Computed values

CaBi2Se4 (space group R-3m) by a photodiode's simulation (drift-diffusion, with HSE06's gap and AMSET on r2SCAN's bands) → bandwidth (BW) as a photodiode 2.42 GHz, bandwidth-efficiency product (BEP) 2.42 GHz, saturation current density J_sat 353.4 A/cm², QE at 355 nm 100 %
ZrSe3 (space group P21/m) by a photodiode's simulation (drift-diffusion, with HSE06's gap and carriers and r2SCAN+rVV10's spectrum) (remark: for evenly absorbed light, since the calculation absorbs none) → bandwidth (BW) as a photodiode 20.18 GHz, saturation current density J_sat 6833.3 A/cm²